DFT results

r2SCAN run on CsCoOsP2 (I-4m2) finished: mean Bader effective charge QB of Cs = 0.75 e, mean Bader effective charge QB of Co = 0.24 e, mean Bader effective charge QB of Os = -0.14 e, mean Bader effective charge QB of P = -0.42 e
r2SCAN run on Ta2NbW (P4/mmm) finished: mean Bader effective charge QB of Ta = 0.32 e, mean Bader effective charge QB of Nb = 0.12 e, mean Bader effective charge QB of W = -0.77 e
r2SCAN run on LaScPd3 (P2_1/c) finished: mean Bader effective charge QB of La = 1.45 e, mean Bader effective charge QB of Sc = 1.57 e, mean Bader effective charge QB of Pd = -1.01 e
r2SCAN run on ZnInAl (P2_1/m) finished: mean Bader effective charge QB of Zn = -0.67 e, mean Bader effective charge QB of In = -0.06 e, mean Bader effective charge QB of Al = 0.73 e